First-principles data

Al3 B2 Ru4 (P4/mmm) by r2SCAN (remark: metallic, and in good metals electrons carry most of the heat) → electron thermal conductivity k_e at 300 K (WF law) 43 W/m·K, B/G 1.94, P-wave velocity V_P 7.12 km/s, transverse wave speed c_T 3.93 km/s, Debye sound velocity v_D 4.38 km/s, Debye temperature (Θ_D) 575 K, minimum lattice thermal conductivity 1.6 W/m·K
PaN (Fm-3m) by r2SCAN → bandgap calculated with spin–orbit coupling (SOC) 0.00 eV
Ni3 P1 Si1 (Pmc2_1) by r2SCAN → bulk resistivity times mean free path along the axis where the product is largest 24.1 ×10⁻¹⁶ Ω m²
Br3 Cl1 Gd2 H2 (P3m1) by HSE06 → computed smallest valence-to-conduction band separation at the same k-point 4.77 eV
Br3 Na1 Tl2 (Immm) by r2SCAN + SOC → SOC-induced valence-band spin splitting 0.00 meV, VB spin-splitting coefficient α 0.00 eV Å, spin-splitting energy ΔE (CB) 0.00 meV, linear spin-splitting coefficient of the conduction band 0.00 eV Å
Mg1 S4 Zn3 (I-42m), (102) surface plane, slab: large by the study of adsorption in HSE06 (starting from r2SCAN's structures) → ΔE_H* (HSE06) 1.92 eV
Sr3Au4Si4 (Immm) by r2SCAN → intraband plasma frequency 4.01 eV, root-mean-square Fermi velocity 5.65 ×10⁵ m/s, ρ·λ 18.3 ×10⁻¹⁶ Ω m², smallest intraband plasma frequency 3.45 eV, largest principal plasma frequency 4.64 eV, electrical resistivity times electron mean free path (ρ·λ) for transport along the best axis 14.4 ×10⁻¹⁶ Ω m²
Cu2Au6Al (P42/mnm) by r2SCAN → optical dielectric constant (real part, 633 nm) -13, imaginary part of the dielectric function at 633 nm 6.0
Ba3 Ga3 N5 (P-1) by HSE06 → computed band-gap energy 2.33 eV
LiScPtSi (F-43m), -1% biaxial strain in the (001) plane by r2SCAN → E(ε) − E(0) 1.814 meV per atom, mean in-plane stress (negative in compression) -1.849 GPa
N3 Y2 Zr1 (P-3m1) by LAK → computed band-gap energy 0.00 eV
Al2 Ga2 N7 Sc3 (R3m), uniaxial [11-20] strain of +1.2% by PET-OMat-S+D3(BJ) (machine-learned potential) → E(ε) − E(0) 1.574 meV per atom, uniaxial tensile stress (negative in compression) 4.247 GPa
Cr2 O8 Pa1 Sr1 (I-4m2) by r2SCAN+U → average net Bader charge per Sr atom 1.65 e, average net Bader charge per Cr atom 2.07 e, average net Bader charge per Pa atom 3.03 e, average net Bader charge per O atom -1.10 e
rhodium silicide contact to silicon (111), with segregated Ga by r2SCAN with HSE06 band edges (remark: this method failed its lab check) → Schottky barrier Φ_n 0.68 eV, Schottky barrier Φ_p 0.44 eV
MnCr2Se4 (Fd-3m) by r2SCAN and HSE06 → low-frequency dielectric constant 10.8
Au4 Cs3 Na1 (Pm-3m) by r2SCAN-L → average electron effective mass 0.37 mₑ
scheelite zirconium orthogermanate, (110) surface plane, O termination above O and ZrGe by r2SCAN → displacement of surface oxygen atoms away from the middle of the slab 0.24 Å
Li3B13N14 (Pm) by r2SCAN+rVV10 → ρ 2.27 g/cc, ΔE vs. competing phases 37 meV per atom, cohesive energy per atom 6.42 eV/atom
Al1 Ga1 In1 Sb3 (Cm) by r2SCAN → v_L (polycrystal) 4.183 km/s, S-wave velocity of the polycrystalline material 2.388 km/s, elastic-constant Debye temperature T_D 251.3 K
Ga1 Ir1 Mn1 V1 (I-4m2) by r2SCAN → total magnetic moment per atom 0.45 μ_B/atom
Br6 Cs1 Dy1 Ge1 (P312) by r2SCAN+rVV10 → splitting of the top two valence bands 0.92 eV
C18H8B2N4O4 (P-1), at 2 GPa by rVV10 → lowest zone-centre optic mode frequency (negative when imaginary) 41.89 cm^-1
orthorhombic aluminum tantalate (010) with a tetragonal InGaSb2 (100) [zincblende (110)] overlayer by r2SCAN+rVV10 → work of separation W_sep 0.432 J/m^2, shortest interatomic distance across the interface 2.39 Å, interface dipole potential step ΔV -0.128 eV
Fe1 Rh1 Ta1 Zn1 (F-43m) by r2SCAN → 3d-projected electron count per Zn site in the occupied bands 9.9, centre of gravity of the occupied Zn 3d states with respect to the Fermi energy -7.18 eV